First-principles data

We ran HSE06+D3(BJ) on ordered In0.25Ga0.75Te0.5Se0.5 (R3m, no. 160) ((0001) in-plane biaxial strain of +1%) and found that its calculated smallest valence-to-conduction band gap at the same k-point is 0.643 eV, its energy relative to the unstrained structure is 1.644 meV atom⁻¹ and its ⟨σ∥⟩ (tension positive) is 0.954 GPa.

When Ba1 Cu1 Lu1 S2 Te1 (Cmcm, no. 63) is calculated with SCAN0, the calculated smallest valence-to-conduction band gap at the same k-point is 2.117 eV.

When La1 O6 Pt1 Sb1 (P312, no. 149) ((0001) in-plane biaxial strain of +1.6%) is calculated with LDA (VWN), the calculated smallest valence-to-conduction band gap at the same k-point is 2.249 eV.

We ran hybrid DFT (HSE06) on Mo1 O4 Zn1 (P2/c, no. 13) ((100) in-plane biaxial strain of -4.5%) and found that its calculated smallest valence-to-conduction band gap at the same k-point is 3.893 eV, its energy relative to the unstrained structure is 35.20 meV atom⁻¹ and its ⟨σ∥⟩ (tension positive) is -11.90 GPa. Experiment gives unstrained Mo1 O4 Zn1 (wolframite, P2/c) a band gap of 3.22 eV.